Calculated properties

ordered Si2.5Ge1.5C (No. 160); DFT (LDA); electronic density of states near the Fermi level (within about 0.2 eV): 0.165 states/eV per atom
TaNb6Rh (No. 38); DFT (r2SCAN); intraband plasma frequency: 6.36 eV; root mean square (RMS) electron velocity on the Fermi surface: 6.35 ×10⁵ m/s; resistivity–mean free path product (ρλ): 8.22 ×10⁻¹⁶ Ω m²; lowest free-carrier plasma energy: 6.14 eV; largest principal value of ω_p: 6.48 eV; figure of merit ρλ along the optimal transport axis: 7.94 ×10⁻¹⁶ Ω m²
Ti15MnC13 (No. 160); DFT (r2SCAN); ρ_calc: 4.78 g/cm3; E_coh per atom: 6.85 eV per atom; density of states at the Fermi level: 0.261 per eV per atom
Sc5RhPt4 (P4/mmm); DFT (r2SCAN); V_zz at the Rh nucleus: -0.61 ×10²¹ V/m²; EFG asymmetry parameter η at the Rh site: 0.00